First-principles data

With GGA-PBEsol, we obtain for sodium bifluoride (NaHF₂) (R3̄m) (at 6 GPa) (remark: without LO-TO splitting) a maximum zone-center phonon frequency (no LO-TO splitting) of 1899 cm^-1. In experiments on NaHF2 (R-3m) at ambient pressure, the highest zone-centre phonon is 1500 cm⁻¹ (A2u, HF2 asymmetric stretch, broad band, vibrational and neutron spectroscopy).

Calculations on Rb2ThO3 (C2/m) (temperature: 300) with r²SCAN yield a relative weight of four-phonon processes in the scattering of heat-conducting phonons at room temperature (r2SCAN Boltzmann transport) of 21 % and a MFP below which phonons contribute 50% of κ_lat at room temperature (r²SCAN, BTE) of 4.2 nm.

Calculations on pyrite platinum diphosphide with r²SCAN yield a mass density of 9.10 g/cm3, a formation energy with respect to competing phases of -352 meV atom⁻¹ and a cohesive energy per atom of 4.94 eV atom⁻¹. Experimentally, it has a density of 9.238 g/cm³ (300 K).

Calculations on AlI₄Rb (P4₂/nmc) with optB86b-vdW yield a volume per atom of 47.8 Å^3/atom.

Calculations on a thin film exposing the (111) face of palladium (Pd) (about 9 Å thick) with GGA-PBEsol yield a length of lattice vector a of 2.738 Å, an average nearest-neighbour interatomic distance of 2.738 Å and a thickness t measured between outermost atomic centres of 6.742 Å.

With GGA-PBEsol, we obtain for Li2BeSi (P63/mmc) a resistivity of a square wire of width 8 nm at room temperature of 40.9 μΩ cm.

Calculations on ClNbS (R3m) with GGA-PBEsol yield a calculated minimum vertical gap between the valence and conduction bands of 0.37 eV.

With HSE06, we obtain for Sn2OF2 (C2/m) a calculated energy band gap of 3.12 eV.